First-principles data

- double perovskite LiSr2ReO6 (Fm-3m): DFT (r2SCAN) field gradient Vzz (Li) 0.00 ×10²¹ V/m², field gradient Vzz (Sr) 0.00 ×10²¹ V/m², field gradient Vzz (Re) 0.00 ×10²¹ V/m², field gradient Vzz (O) 0.22 ×10²¹ V/m², field gradient's asymmetry (O) 0.00, quadrupole coupling size (O) 0.136 MHz
- AsCrO<sub>3</sub>ScSr<sub>2</sub> (P4/nmm): DFT (r2SCAN) field gradient Vzz (Sc) 5.98 ×10²¹ V/m², field gradient's asymmetry (Sc) 0.00, quadrupole coupling size (Sc) 31.8 MHz, highest NQR line (Sc) 6.81 MHz, field gradient Vzz (Cr) 1.46 ×10²¹ V/m², field gradient's asymmetry (Cr) 0.00
- CuLaSi<sub>3</sub>Y (Fmmm): DFT (r2SCAN) field gradient Vzz (Cu) 0.81 ×10²¹ V/m², field gradient's asymmetry (Cu) 0.56, quadrupole coupling size (Cu) 4.33 MHz, highest NQR line (Cu) 2.27 MHz
- MgPdAl (Pnma): DFT (r2SCAN) field gradient Vzz (Mg) 0.84 ×10²¹ V/m², field gradient's asymmetry (Mg) 0.65, quadrupole coupling size (Mg) 4.02 MHz, highest NQR line (Mg) 1.13 MHz, field gradient Vzz (Pd) 4.65 ×10²¹ V/m², field gradient's asymmetry (Pd) 0.01
- In<sub>2</sub>LaPd<sub>2</sub> (I4/mmm): DFT (r2SCAN) field gradient Vzz (La) 11.0 ×10²¹ V/m², field gradient's asymmetry (La) 0.00, quadrupole coupling size (La) 54.9 MHz, highest NQR line (La) 11.8 MHz, field gradient Vzz (Pd) -3.77 ×10²¹ V/m², field gradient's asymmetry (Pd) 0.00
- MnPt5Sn (P4/mmm): DFT (r2SCAN) field gradient Vzz (Mn) -0.50 ×10²¹ V/m², field gradient's asymmetry (Mn) 0.00, quadrupole coupling size (Mn) 4.00 MHz, highest NQR line (Mn) 1.20 MHz, field gradient Vzz (Sn) -8.17 ×10²¹ V/m², field gradient's asymmetry (Sn) 0.00
- Cu<sub>3</sub>Ga<sub>2</sub>La<sub>2</sub> (C2/m): DFT (r2SCAN) field gradient Vzz (La) -3.72 ×10²¹ V/m², field gradient's asymmetry (La) 0.83, quadrupole coupling size (La) 18.5 MHz, highest NQR line (La) 3.68 MHz, field gradient Vzz (Ga) 3.59 ×10²¹ V/m², field gradient's asymmetry (Ga) 0.21
- C<sub>6</sub>Mn<sub>12</sub>Y (R-3m): DFT (r2SCAN) field gradient Vzz (Y) -8.17 ×10²¹ V/m², field gradient's asymmetry (Y) 0.00, field gradient Vzz (C) 1.31 ×10²¹ V/m², field gradient's asymmetry (C) 0.69
- C16 Zr2Ni (I4/mcm): DFT (r2SCAN) field gradient Vzz (Zr) -8.22 ×10²¹ V/m², field gradient's asymmetry (Zr) 0.48, quadrupole coupling size (Zr) 35.0 MHz, highest NQR line (Zr) 10.1 MHz, field gradient Vzz (Ni) -0.05 ×10²¹ V/m², field gradient's asymmetry (Ni) 0.00
- PRh<sub>5</sub>Zr (P4/mmm): DFT (r2SCAN) field gradient Vzz (Zr) -3.11 ×10²¹ V/m², field gradient's asymmetry (Zr) 0.00, quadrupole coupling size (Zr) 13.2 MHz, highest NQR line (Zr) 3.97 MHz, field gradient Vzz (P) 1.76 ×10²¹ V/m², field gradient's asymmetry (P) 0.00
- MgPdSn<sub>2</sub>Sr (P4/nmm): DFT (r2SCAN) field gradient Vzz (Sr) 3.88 ×10²¹ V/m², field gradient's asymmetry (Sr) 0.00, quadrupole coupling size (Sr) 28.6 MHz, highest NQR line (Sr) 4.77 MHz, field gradient Vzz (Mg) -0.44 ×10²¹ V/m², field gradient's asymmetry (Mg) 0.00
- NaIn4I5 (I4/m): r2SCAN+rVV10 field gradient Vzz (Na) 0.49 ×10²¹ V/m², field gradient's asymmetry (Na) 0.00, quadrupole coupling size (Na) 1.23 MHz, highest NQR line (Na) 0.614 MHz, field gradient Vzz (In) 0.84 ×10²¹ V/m², field gradient's asymmetry (In) 0.69
- BaMo<sub>2</sub>O<sub>8</sub>Rb<sub>2</sub> (R-3m): DFT (r2SCAN) field gradient Vzz (Rb) -5.81 ×10²¹ V/m², field gradient's asymmetry (Rb) 0.00, quadrupole coupling size (Rb) 18.8 MHz, highest NQR line (Rb) 9.38 MHz, field gradient Vzz (Ba) -20.0 ×10²¹ V/m², field gradient's asymmetry (Ba) 0.00
- Al<sub>3</sub>GeNi<sub>4</sub> (R3): DFT (r2SCAN) field gradient Vzz (Al) -1.88 ×10²¹ V/m², field gradient's asymmetry (Al) 0.23, quadrupole coupling size (Al) 6.65 MHz, highest NQR line (Al) 1.97 MHz, field gradient Vzz (Ge) -7.14 ×10²¹ V/m², field gradient's asymmetry (Ge) 0.00
- O<sub>15</sub>Pb<sub>5</sub>Ti<sub>4</sub>Zr (Cmm2): DFT (r2SCAN) field gradient Vzz (Zr) 3.24 ×10²¹ V/m², field gradient's asymmetry (Zr) 0.63, quadrupole coupling size (Zr) 13.8 MHz, highest NQR line (Zr) 3.88 MHz
- SrMg3In2 (C2/m): DFT (r2SCAN) field gradient Vzz (Sr) 0.99 ×10²¹ V/m², field gradient's asymmetry (Sr) 0.66, quadrupole coupling size (Sr) 7.27 MHz, highest NQR line (Sr) 1.17 MHz